{"formula": "lonsdaleite (C)", "sg": "No. 194", "xc": "DFT (PBEsol)", "unit cell volume (4 atoms) [Å³]": 22.52}
{"formula": "manganese tin carbide (Mn3SnC)", "sg": "No. 221", "xc": "DFT (PBEsol)", "unit cell volume [Å³]": 56.70, "number of atoms in the cell": 5}